At the r²SCAN level, Sc3ZrO (space group P4/mmm, tetragonal) shows a flatness of the equilibrium crystal habit of 1 and an elongation of the equilibrium crystal habit of 1.01.